With LDA, we obtain for rock-salt TaC (Fm-3m) a conventional cell volume (8 atoms) of 85.99 Å³ and a volume per atom of 10.75 Å³.
With PBEsol, we obtain for Nb11Bi2 (I4/mmm) a conventional cell volume (26 atoms) of 505.7 Å³.
Calculations on ZnAl2SiP4 (I-42m) with B3LYP+SOC yield a conventional cell volume (16 atoms) of 326.1 Å³ and a volume per atom of 20.38 Å³.
With r²SCAN, we obtain for Au (I-43d) a conventional cell volume of 284.8 Å³ and a number of atoms in the cell of 16.